Simulation summary

With r2SCAN+U, we obtain for InMoO4 in C2/c (at 600 K) a lattice thermal conductivity of 2.8 W/(m K), an isotopically pure lattice thermal conductivity of 2.8 W/(m K), a lattice thermal conductivity in 100 nm grains of 2.4 W/(m K), a lattice thermal diffusivity of 0.83 mm²/s, an isochoric heat capacity of 3.32 MJ/(m³ K) and a heat capacity weighted anharmonic linewidth percent of frequency of 5.7. Calculations on PbAc₃Ga₅O₁₄ in P321, trigonal (at 300 K) with r2SCAN meta-GGA yield a lattice thermal conductivity (a) of 1.1 W/(m K), a lattice thermal conductivity (b) of 1.1 W/(m K) and a lattice thermal conductivity (c) of 1.7 W/(m K).